Calculated properties

cubic CuIn3 in Pm-3m, cubic by DFT-PBEsol → volume of the unit cell (Z = 1) 84.00 Å³
tetragonal Mg4CuSi in I422, tetragonal by DFT (r2SCAN) → volume of the unit cell (12 atoms) 220.4 Å³
orthorhombic Ni3Fe in Pmmn, orthorhombic by SevenNet-l3i5 (machine-learned potential) → volume of the unit cell (Z = 2) 87.29 Å³
monoclinic K2Fe2O5 in C2/m, monoclinic by r2SCAN+U → volume of the unit cell (18 atoms) 250.2 Å³
Pb4SSeTe2 in P4/mmm by hybrid DFT (HSE06) → volume of the unit cell 252.0 Å³, number of formula units Z 1
hexagonal Mn5Si3C in P63/mcm, hexagonal by DFT (r2SCAN) → volume of the unit cell (Z = 2) 203.9 Å³
orthorhombic TiNiSi by DFT-PBE → volume of the unit cell (Z = 4) 158.8 Å³
Ca3Sn2PbHg3O6Cl6 in Cm by hybrid DFT (HSE06) → volume of the unit cell 872.0 Å³, number of formula units Z 2